{"compound": "Rb₄H₂BrCl", "space_group": "P2/m", "method": "r2SCAN+rVV10", "closest Rb–H contact distance [Å]": 3.03, "closest Rb–Cl contact distance [Å]": 3.27, "closest Rb–Br contact distance [Å]": 3.33}